{"compound": "Cu2O4Sr", "space_group": "I41/a", "system": "oxygen vacancy (V_O), Δμ from equilibrium with the host's decomposition products", "method": "r2SCAN with HSE06 band edges", "remark": "further charges may be stable", "E_form at the VBM (q = +2) [eV]": -1.38, "E_form at the VBM (q = +1) [eV]": -0.68, "E_form at the VBM (q = 0) [eV]": 0.89}